Simulation summary

At the PBEsol level, tetragonal WPt2 (No. 139) shows a unit cell volume of 91.72 Å³ and a number of atoms in the cell of 6.

According to MACE-MPA-0+D3(BJ) (machine-learned potential), triclinic Cd2Hg4SeS5 (No. 1) has a unit cell volume (12 atoms) of 316.7 Å³.

According to PBEsol, rhombohedral CaCP2 (No. 166) has a volume of the conventional unit cell (hexagonal axes) of 314.2 Å³ and a number of atoms in the cell of 12.

At the r2SCAN+rVV10 level, monoclinic Ag2Cd5In4Se12 (No. 4) shows a cell volume of 1323 Å³ and a number of formula units Z of 2.

According to r2SCAN+rVV10, rhombohedral Rb2(SeH)I (No. 160) has a cell volume V (hexagonal axes) of 545.5 Å³, a number of formula units Z of 3 and a volume per atom of 36.37 Å³.

According to rVV10, rhombohedral C4H6N4O4 (No. 148) has a unit-cell volume (hexagonal axes) of 2957 Å³ and a number of formula units Z of 18.

At the PET-OMat-S (machine-learned potential) level, monoclinic CGeSi4 (No. 8) shows a unit cell volume (12 atoms) of 203.9 Å³.

At the HSE06 level, MgTi2(PO4)3 (R-3c) shows a unit cell volume (hexagonal axes) of 1308 Å³ and a number of atoms in the cell of 108.

At the r2SCAN level, orthorhombic Rb2ZnO2 (No. 72) shows a unit cell volume of 376.4 Å³ and a number of formula units Z of 4.

According to PET-OMat-S (machine-learned potential), PbSnSeTe (R3m) has a unit cell volume (hexagonal axes) of 379.2 Å³ and a number of atoms in the cell of 12.

At the r2SCAN level, orthorhombic Ti5B2C3 (No. 65) shows a cell volume V (20 atoms) of 209.4 Å³.

At the PET-MAD-S 1.6 (machine-learned potential) level, orthorhombic BaCaF4 (No. 63) shows a unit cell volume of 446.4 Å³ and a number of atoms in the cell of 24.